compound	space group	theory	remark	result
NaHgFeF6	P321	PBE+U	-	unit cell volume 398.0 Å³; number of formula units Z 3
Zr2TiO6	P-3m1	GGA-PBE	-	unit cell volume (Z = 1) 94.81 Å³; volume per atom 10.53 Å³
SrPt4Si4	P42/nmc	r²SCAN	-	unit cell volume 306.4 Å³; number of formula units Z 2
BiHgF5	P3m1	HSE	-	unit cell volume (7 atoms) 104.4 Å³; volume per atom 14.91 Å³
MgSn3O4	I4mm	PBEsol+D3	-	unit cell volume 266.4 Å³; number of atoms in the cell 16
ZrNb2C2	Immm	r²SCAN	-	unit cell volume 141.6 Å³; number of atoms in the cell 10; volume per atom 14.16 Å³
Ce2U2B3C5	Pmm2	r²SCAN	-	unit cell volume 147.4 Å³; number of formula units Z 1
Na2HgSn	Cmcm	r²SCAN	-	unit cell volume 454.6 Å³; number of atoms in the cell 16
CoGeSi	F-43m	GGA-PBEsol	-	unit cell volume 161.7 Å³; number of formula units Z 4
ScZn2Te3H	P-6m2	r²SCAN	-	unit cell volume 144.8 Å³; number of atoms in the cell 7
Cd3Pt4Zn	I4/mmm	GGA-PBEsol	-	unit cell volume 255.9 Å³; number of formula units Z 2
Ba3HfTi2O9	Amm2	PET-OMat-S (machine-learned potential)	-	unit cell volume 422.3 Å³; number of formula units Z 2
YCo2In	P63/mmc	BEEF-vdW	-	unit cell volume (8 atoms) 145.6 Å³
Hf4Zr2MnZn5	Cm	SevenNet-0 (machine-learned potential)	-	unit cell volume (Z = 2) 430.6 Å³; volume per atom 17.94 Å³
Ta4N5	I4/m	CHGNet 0.3.0 (machine-learned potential)	-	unit cell volume (18 atoms) 204.6 Å³
InGaTeO6	P321	r2SCAN+rVV10	-	unit cell volume 303.8 Å³; number of atoms in the cell 27
CaAu2Al	R-3m	GGA-PBEsol	-	unit cell volume (hexagonal axes, Z = 3) 252.0 Å³; volume per atom 21.00 Å³
Nb4Pt	Fmmm	GGA-PBEsol	-	unit cell volume 338.6 Å³; number of formula units Z 4
Ir5RhSn8	P1	SevenNet-0 (machine-learned potential)	-	unit cell volume 287.3 Å³; number of atoms in the cell 14
ZrNbN2	P4/mmm	HSE12s	-	unit cell volume (4 atoms) 44.39 Å³
Pd6InSb	I4/mmm	GGA-PBEsol	-	unit cell volume 255.1 Å³; number of formula units Z 2
Pb4Ta2O9	P-3m1	MACE-MPA-0 (machine-learned potential)	-	unit cell volume (15 atoms) 245.5 Å³
CuPdCl6	C2/m	r2SCAN+U+rVV10	-	unit cell volume 347.4 Å³; number of formula units Z 2
Ga2AlAs3	I-4m2	GGA-PBE	-	unit cell volume (Z = 2) 284.2 Å³
MoNb7N8	Pmmm	PET-OMAD-S (machine-learned potential)	-	unit cell volume (Z = 1) 166.9 Å³
Nb	Pm-3n	GGA-PBEsol	-	unit cell volume (8 atoms) 143.0 Å³
NiSiF6	P-31c	r2SCAN+U	-	unit cell volume (16 atoms) 165.6 Å³; volume per atom 10.35 Å³
gamma TiAl	-	AM05	-	unit cell volume (Z = 1) 31.68 Å³
RbK3Zn2Se4	Cm	MACE-MPA-0+D3(BJ) (machine-learned potential)	-	unit cell volume (20 atoms) 585.5 Å³
ZnSiO3	C2/m	r²SCAN	-	unit cell volume (Z = 4) 188.8 Å³; volume per atom 9.438 Å³
KErS2	R-3m	SevenNet-0 (machine-learned potential)	not the ground state	unit cell volume (hexagonal axes, Z = 3) 310.0 Å³
Rb4K4Hg3CdTe4	P4mm	r2SCAN+rVV10	-	unit cell volume 584.0 Å³; number of atoms in the cell 16; volume per atom 36.50 Å³